First-principles data

r²SCAN+rVV10 predicts that C$_3$H$_8$MgN$_2$O$_6$ in P2$_1$2$_1$2$_1$ has a calculated band gap of 5.45 eV. hybrid DFT (HSE06) gives PtS$_2$Zn in P4$_2$/mmc a calculated band gap of 1.75 eV. hybrid DFT (HSE06) gives Cs$_3$MoN$_5$W in R3c a calculated band gap of 2.32 eV. WC gives Al$_2$As$_5$In$_4$P in P3m1 a calculated band gap of 0.33 eV.